r²SCAN with HSE06's shift predicts that non-crystalline SnO2-ZnO-GeO2 (25 mol% ZnO and 11 mol% GeO2, balance SnO2) (remark: a learned potential made the glass) has a n at 633 nm of 2.049.
r²SCAN with HSE06's shift predicts that non-crystalline In2O3-ZnO-Al2O3 (43.8 mol% ZnO and 12.5 mol% Al2O3, balance In2O3) (remark: a learned potential made the glass) has a n at 633 nm of 2.046.
r²SCAN with HSE06's shift gives non-crystalline In2O3-MgO (26.1 mol% MgO, balance In2O3) (remark: a learned potential made the glass) a n at 633 nm of 2.095.
r²SCAN with HSE06's shift gives non-crystalline B0.5N0.3Si0.14H0.06 (ρ = 2.748 g/cm³) (remark: a learned potential made the glass; this method failed a lab check: refractive index) a n at 633 nm of 2.850.
r²SCAN with HSE06's shift predicts that non-crystalline Si0.42C0.4H0.18 (ρ = 2.102 g/cm³) (remark: a learned potential made the glass; this method failed a lab check: refractive index) has a n at 633 nm of 2.463.